Computed values

Within r2SCAN with HSE06 band edges, Si vacancy in diopside (CaMgSi2O6) [C2/c] is found to have an unpaired-spin count for q = -4 of 0.00.

Within r2SCAN with HSE06 band edges, W_Sb in LaSb₃O₉ [Cmcm] (site 8f at 0 0.38 0.59) (remark: further charges may be stable) is found to have an unpaired-spin count for q = +1 of 0.00 and an unpaired-spin count for q = 0 of 1.

F_O in C₈H₆Cl₂O₄ [Pnma] (site 4c at 0.36 0.25 0.57) was studied in r2SCAN+rVV10 with HSE06 band edges (remark: further charges may be stable), where its unpaired-spin count for q = 0 equals 1.

Within r2SCAN with HSE06 band edges, Si on As's site in FeAs2 [Pnnm] (remark: further charges may be stable) is found to have an unpaired-spin count for q = +2 of 1 and an unpaired-spin count for q = -1 of 0.00.

Within r2SCAN+rVV10 with HSE06 band edges, Zn vacancy in Sr2ZnBiP [P21/m] is found to have an unpaired-spin count for q = 0 of 0.00, an unpaired-spin count for q = -1 of 1 and an unpaired-spin count for q = -2 of 0.00.

V_Rh in Sr₂RhTaO₆ [I4/m] was studied in r2SCAN with HSE06 band edges (remark: further charges may be stable), where its unpaired-spin count for q = -2 equals 1 and its unpaired-spin count for q = -3 equals 0.00.

Within r2SCAN with HSE06 band edges, interstitial Mg in Mg4HgS5 [R3m] is found to have an unpaired-spin count for q = +2 of 0.00, an unpaired-spin count for q = +1 of 1 and an unpaired-spin count for q = 0 of 0.00.

Within r2SCAN with HSE06 band edges, V_Be in wurtzite BeTe is found to have an unpaired-spin count for q = -1 of 1 and an unpaired-spin count for q = -2 of 0.00.